Calculated properties

## HfGa₂Al [No. 123]
r2SCAN results
energy above hull: 67 meV/atom
cohesive energy: 4.29 eV/atom
states at Fermi level: 0.38 per eV per atom
unenhanced Sommerfeld coefficient: 3.56 mJ/(mol K²)
density: 8.57 g/cm³
formation energy with spin-orbit coupling: -0.377 eV/atom

## YTi5 [P-62m]
r2SCAN results
energy above hull: 146 meV/atom
cohesive energy: 4.44 eV/atom
states at Fermi level: 0.90 per eV per atom
unenhanced Sommerfeld coefficient: 12.66 mJ/(mol K²)
density: 4.61 g/cm³

## Pd14ZnAs [Amm2]
r2SCAN results
energy above hull: 63 meV/atom
cohesive energy: 3.99 eV/atom
states at Fermi level: 1.03 per eV per atom
unenhanced Sommerfeld coefficient: 39.0 mJ/(mol K²)
density: 11.35 g/cm³

## LaNi₄Sn₆ [No. 42]
r2SCAN results
energy above hull: 104 meV/atom
cohesive energy: 4.10 eV/atom
states at Fermi level: 0.47 per eV per atom
unenhanced Sommerfeld coefficient: 12.2 mJ/(mol K²)
density: 8.25 g/cm³
formation energy with spin-orbit coupling: -0.276 eV/atom